DFT results

According to mBEEF, NiCo2Pt (P4/mmm, No. 123) has a volume of the unit cell of 47.90 Å³ and a number of atoms in the cell of 4. At the DFT (PBEsol) level, PtCu2Al4 (C2/m) shows a cell volume of 196.4 Å³ and a number of formula units Z of 2. According to PET-OMat-S (machine-learned potential), HfZrNb3N5 (Imm2, No. 44) has a conventional cell volume of 227.9 Å³ and a number of atoms in the cell of 20. According to DFT (r2SCAN), AgInSb2 (Pmm2) has a unit cell volume (Z = 1) of 97.80 Å³. At the r2SCAN+rVV10 level, ZnSnBi2 (I-42d, No. 122) shows a volume of the unit cell (Z = 4) of 545.1 Å³ and a volume per atom of 34.07 Å³. According to r2SCAN+rVV10, Cs2NaPd3IrTe6 (R-3m, No. 166) has a cell volume (hexagonal axes, Z = 3) of 1179 Å³. At the DFT (r2SCAN) level, Pb3ZrO6 (R3, No. 146) shows a conventional cell volume (hexagonal axes) of 445.2 Å³ and a number of atoms in the cell of 30. According to DFT (PBEsol), Mo2F5 (C2/c, No. 15) (remark: not the ground state) has a unit cell volume of 435.9 Å³ and a number of atoms in the cell of 28. According to rVV10, Ru2CuAl6 (P-3m1, No. 164) has a cell volume V (9 atoms) of 152.7 Å³. According to DFT (PBEsol), GaAlNAs (R3m, No. 160) has a cell volume V (hexagonal axes, Z = 3) of 191.8 Å³. According to r2SCAN+rVV10, C7H11LaN10O6 (I212121, No. 24) has a cell volume of 1455 Å³, a number of formula units Z of 4 and a volume per atom of 10.39 Å³. At the DFT (r2SCAN) level, Ca5RhPd4 (P4/mmm, No. 123) shows a unit-cell volume (10 atoms) of 210.3 Å³ and a volume per atom of 21.03 Å³. According to hybrid DFT (HSE06), ScCr5 (C2/m, No. 12) has a unit cell volume of 150.4 Å³ and a number of atoms in the cell of 12. At the MACE-MPA-0 (machine-learned potential) level, Li3BiS3 (R3c, No. 161) shows a unit cell volume (hexagonal axes) of 861.0 Å³ and a number of atoms in the cell of 42. According to PET-OMAD-S (machine-learned potential), PbSiGe2 (Pmn21, No. 31) has a unit cell volume (8 atoms) of 206.5 Å³. According to DFT (PBEsol), rock-salt KH has a unit cell volume of 176.0 Å³, a number of atoms in the cell of 8 and a volume per atom of 22.00 Å³. According to DFT (LDA), K2PbBr4 (C2/m, No. 12) has a unit cell volume of 453.8 Å³ and a number of formula units Z of 2. At the MACE-MPA-0 (machine-learned potential) level, W2V3MoCr2 (I4mm, No. 107) shows a conventional cell volume of 224.4 Å³ and a number of atoms in the cell of 16. According to r2SCAN+rVV10, Sn4Hg4Te3Se5 (Cmm2, No. 35) has a volume of the conventional unit cell of 977.5 Å³ and a number of atoms in the cell of 32. At the DFT (PBEsol) level, TiV5 (C2/m, No. 12) shows a unit cell volume of 161.9 Å³ and a number of formula units Z of 2. At the DFT (PBEsol) level, IrCu2Al (R3m, No. 160) shows a unit-cell volume (hexagonal axes) of 303.9 Å³, a number of atoms in the cell of 24 and a volume per atom of 12.66 Å³. According to DFT (PBEsol), MgZn2O3 (Cmc21, No. 36) has a unit cell volume of 284.5 Å³ and a number of formula units Z of 4. According to DFT (PBEsol), Ag4SiGeS6 (Cm, No. 8) has a volume of the conventional unit cell of 504.6 Å³ and a number of formula units Z of 2. At the DFT (r2SCAN) level, LaAlSe2 (Cm, No. 8) shows a unit cell volume (16 atoms) of 402.6 Å³.